Simulation summary

Calculations on Ti2TaAu (P4/mmm) with r²SCAN yield a volume of the unit cell (4 atoms) of 68.24 Å³.